Computed values

formula  space group  case  functional  result
Mn2Pt9Sb  P4/mmm  -  r2SCAN  magnitude of CQ(Sb) 67.2 MHz; Sb NQR frequency ν_NQR (highest line) 20.2 MHz
ZrMn6GaGe5  P-6m2  -  r2SCAN  ρλ figure of merit along the worst transport axis 63.2 ×10⁻¹⁶ Ω m²
BaScMgPt2  I-4m2  -  r2SCAN  modulus of elasticity in shear 26.6 GPa; modulus of elasticity 71.1 GPa; Poisson's ratio 0.34; crystal density 8.44 g/cc; bulk modulus B 72.9 GPa; universal anisotropy 0.25
Fm-3m KF(100) on P4mm BaTiO3(100)  -  -  r2SCAN+rVV10  ideal work of separation (W_sep) 0.74 J/m^2; closest atomic contact across the interface 2.00 Å; interface dipole barrier -2.98 eV
BiGaCl4  C2/c  holes in the valence band  HSE06 with spin–orbit coupling  thermopower S with 1e+18 carriers/cm³ at room temperature 635 μV K⁻¹; thermopower S with 1e+19 carriers/cm³ at room temperature 438 μV K⁻¹; thermopower S with 1e+20 carriers/cm³ at room temperature 252 μV K⁻¹; thermopower S with 1e+21 carriers/cm³ at room temperature 110 μV K⁻¹
olivine-type Mg2SiSe4  -  -  r2SCAN  E(VB) − E(VB−1) 0.06 eV
PbYSbI2  P3m1  -  r2SCAN+rVV10  hole eff. mass (ab plane) 0.57 m0; c-axis hole effective mass 0.41 m0
CoNiGe2  Pmc21  -  r2SCAN  B0 149 GPa